wolframite-type ScNbO4 in P2/c by r²SCAN+rVV10 -> unit cell volume 138.5 Å³, number of formula units Z 2
ZnInAlO4 in Imma by PET-OMat-S (machine-learned potential) -> unit cell volume 321.9 Å³, number of atoms in the cell 28
W2NiPt3 in Pmma by r2SCAN -> unit cell volume (12 atoms) 173.9 Å³
Ta in Fm-3m by EAM (force field) -> unit cell volume (4 atoms) 70.97 Å³, volume per atom 17.74 Å³
MnO2 in P42nm by PBE -> volume of the conventional unit cell (6 atoms) 56.54 Å³
indium(III) bromide (InBr3) in C2/m by rev-vdW-DF2 -> unit cell volume 502.4 Å³, number of formula units Z 4, volume per atom 31.40 Å³
Cd3Hg2Se4Te in R3m by PBEsol -> unit cell volume (hexagonal axes) 886.3 Å³, number of formula units Z 3
Pt4Ta3Nb in I4/mmm by PBEsol -> unit-cell volume 253.9 Å³, number of formula units Z 2
Ca3Si2As4 in C2/c by r2SCAN -> volume of the conventional unit cell (Z = 4) 866.5 Å³
ReSSe in F-43m by HSE06 -> cell volume 897.4 Å³, number of formula units Z 16, volume per atom 18.70 Å³
cubic barium stannate by r2SCAN -> conventional cell volume 70.51 Å³, number of atoms in the cell 5
La2GeMoO8 in I-4 by PET-MAD-S 1.6 (machine-learned potential) -> volume of the unit cell (24 atoms) 326.7 Å³
Pb3SnTi2O9 in P4mm by MACE-MPA-0 (machine-learned potential) -> unit cell volume (15 atoms) 219.6 Å³
TiMo2Ru3 in P4/mmm by r²SCAN+SOC -> unit-cell volume (Z = 1) 87.33 Å³, volume per atom 14.56 Å³
Mg4SSe3 in P3m1 by PBEsol -> unit-cell volume 201.6 Å³, number of atoms in the cell 8, volume per atom 25.19 Å³
InAl2P3 in I-4m2 by GFN1-xTB (tight binding) -> cell volume V 276.9 Å³, number of formula units Z 2, volume per atom 23.08 Å³
MnFeB2 in Pmn21 by r2SCAN -> unit cell volume (8 atoms) 65.92 Å³
HfNb2N3 in P-3m1 by PET-MAD-S 1.6 (machine-learned potential) -> volume of the unit cell (6 atoms) 66.86 Å³
Ti3CoSi4 in Pm by PBEsol -> conventional cell volume (8 atoms) 109.5 Å³, volume per atom 13.68 Å³
Y4B3 in P-3m1 by r2SCAN -> volume of the conventional unit cell 267.0 Å³, number of formula units Z 2
Ba2Zn4InGe3 in P-4m2 by r2SCAN -> volume of the unit cell (10 atoms) 223.9 Å³
Bi2SnO5 in Cmc2_1 by LDA -> volume of the conventional unit cell (32 atoms) 486.3 Å³
brannerite-type magnesium metavanadate by AM05 (remark: it relaxed far from the starting structure) -> cell volume V 242.5 Å³, number of formula units Z 2
Zr2TaGe2 in P4/mbm by PBEsol -> conventional cell volume (10 atoms) 179.2 Å³